[r2SCAN+rVV10] LiBa2AlS4 (P21/m): formation energy relative to the convex hull = 0.0 meV atom⁻¹, atomisation energy per atom = 4.77 eV atom⁻¹, ρ_calc = 3.69 g/cc